First-principles data

In₂HfO₅ (C2/c) / r²SCAN / total magnetic moment per formula unit: 0.00 μ_B
MnCo2Ga3 (P4/mmm) / GGA-PBEsol (remark: other calculations of this phase find no net moment) / net magnetic moment: 2.34 μB/formula unit
MnPd₂PtNi₄ (P4/mmm) / rMS-RPBEl (remark: another spin order may be lower) / magnetic moment: 7.81 μB per formula unit
Mg3NiO4 (Pm-3m) / r²SCAN+U+rVV10 / net moment: 0.00 μB/formula unit
HfU₃N₄ (Pm3̄m) / r²SCAN (remark: another spin order may be lower) / magnetic moment per formula unit: 3.54 μB
K₄Cr₃O₆Cl₇ (P1̄) / r²SCAN / magnetic moment: 3.0 μB/formula unit
Ba3Cd2As4 (C2/m) / r²SCAN / magnetic moment: 0.00 μB per formula unit
Sc₄Ge₂As₉ (P3̄m1) / r²SCAN+rVV10 / net moment: 0.00 μB/formula unit
KPd₂Hg₃ (P6/mmm) / r²SCAN / magnetic moment: 0.00 μB per formula unit
Zr2RhIr3Zn2 (Pn-3m) / r²SCAN / magnetic moment: 0.00 μB/formula unit
NaMgScTeSe2 (Imm2) / r²SCAN / magnetic moment per formula unit: 0.00 μB
ScIrSn4 (I4/mcm) / r²SCAN / magnetic moment per formula unit: 0.00 μB
terbium iron garnet (Ia3̄d) / BEEF-vdW (remark: 4f moments left out) / magnetic moment: 5.0 μB/formula unit
scheelite strontium tungstate / r²SCAN / net magnetic moment: 0.00 μB/formula unit
α-Zn3P2 (P42/nmc) / HSE / total spin moment: 0.00 μB/formula unit
quaternary Heusler VFeCoAl (F-43m) / AM05 (remark: other calculations of this phase find no net moment) / magnetic moment: 0.92 μB/formula unit
KCoRhSe3 (P21/m) / r²SCAN / total spin moment: 0.00 μB per formula unit
LaGaGe (P3m1) / r²SCAN / net magnetic moment: 0.00 μB per formula unit
FePd₅ (P4/mmm) / rMS-RPBEl (remark: another spin order may be lower) / magnetic moment: 4.64 μB/formula unit
CaCu₃O₄ (P4/mmm) / r²SCAN+U+rVV10 / magnetic moment: 0.00 μB per formula unit
Sr₄VMn₂O₁₀ (I4/mmm) / r²SCAN (remark: another spin order may be lower) / net magnetic moment: 6.8 μB per formula unit
H3AsO3 (R3c) / r²SCAN+rVV10 / net magnetic moment: 0.00 μB per formula unit
Ti₆NbCN₆ (P6₃/mmc) / r²SCAN / magnetic moment: 0.00 μB/formula unit
Ba₂BiCoO₆ (I4/mmm) / r²SCAN / total magnetic moment: 0.00 μB/formula unit